First-principles data

crystal & space group & method & result \\
\hline
rhombohedral Sc₃Co₄Hg & R-3m & PBEsol & electronic DOS in a window of about ±0.2 eV centered on the Fermi energy 0.577 states/eV per atom \\
ZrAl2Ga & I4/mmm & HSEsol & electronic DOS in a window of about ±0.2 eV centered on the Fermi energy 0.253 states/eV per atom; Fermi velocity averaged over the Fermi surface 8.115 10⁵ m/s; Hill-averaged shear modulus G$_H$ 92.33 GPa; E$_{VRH}$ 218.7 GPa; elastic modulus C$_{11}$ 207.0 GPa; elastic modulus C$_{12}$ 107.4 GPa \\